First-principles data

Calculations on CoCuNbRh [F-43m] with r²SCAN yield a mean Bader basin volume V_Bader of Nb of 12.7 Å³, a mean Bader basin volume V_Bader of Co of 12.6 Å³, a mean Bader basin volume V_Bader of Rh of 17.0 Å³ and a mean Bader basin volume V_Bader of Cu of 11.7 Å³.

Calculations on AsZr2 [P-62m] with r²SCAN yield a volume-normalized absorption cross section of a small nanosphere in water (400–700 nm) of 18 μm²/μm³ and a volume-normalized absorption cross section of a small nanosphere in water (700–1350 nm) of 3.2 μm²/μm³.